First-principles data

Calculations on potassium nickel chloride (KNiCl₃) (space group No. 185) with r2SCAN+U yield a net magnetic moment μ of 0.0 μB per atom. Calculations on palladium ruthenium fluoride (Pd₂RuF₈) (space group No. 12) with r2SCAN meta-GGA yield a net magnetic moment μ of 0.0 μB per atom. With HSE06 hybrid DFT, we obtain for strontium copper cadmium oxide (Sr₉Cu₂Cd₄O₁₄) (space group No. 12) a net magnetic moment μ of 0.0 μB per atom. Calculations on intermetallic YScMgCo (space group No. 99) with r2SCAN meta-GGA yield a net magnetic moment μ of 0.3 μB per atom.